According to AMSET (on r2SCAN's bands), orthorhombic MgSiN2 (Pna21) (wavelength: 248, thickness: 2000, diameter: 80, bias: 5, gap: HSE06, bands: semilocal, hole mobility: 5) (remark: with an input set by hand) has a μ_e in the photodiode of 343.2 cm² V⁻¹ s⁻¹. According to AMSET (on HSE06's bands), Ge1 Mg2 Sb4 Sn1 (No. 82) (wavelength: 850, thickness: 1000, diameter: 20, bias: 1, gap: HSE06, bands: hse06) has a μ_e in the photodiode of 2528.3 cm² V⁻¹ s⁻¹ and a hole mobility in the photodiode of 448.7 cm² V⁻¹ s⁻¹. At the AMSET (on r2SCAN's bands) level, MgAl2Se4 (R-3m) shows a μ_e in the photodiode of 128.6 cm² V⁻¹ s⁻¹ and a hole mobility in the photodiode of 23.1 cm² V⁻¹ s⁻¹.